Task: estimate the r2SCAN meta-GGA result for Al at infinite dilution in BaIrP (P2_13) (remark: it replaces P; with a chemical potential of -2.54 eV for the replaced atom).
Answer: solution energy referenced to the solute's elemental chemical potential -0.65 eV

Q: What does DFT (PBEsol) give for Al4BP4Sb (R3m) (at 3 GPa) (remark: without LO-TO splitting)?
A: The highest optical phonon frequency at Γ is 547 cm^-1.

Q: What does r2SCAN meta-GGA give for Ir6Mn2Rh (C2/m)?
A: The net spin moment is 0.00 μB per atom.

Task: estimate the r2SCAN meta-GGA result for N incorporated on the O sublattice neighboring N incorporated on the O sublattice in cubic yttria (remark: N_O–N_O(+4) may not be converged; the host may rearrange around N_O–N_O(+4)).
Answer: transition level (4+/3+) above E_v 0.13 eV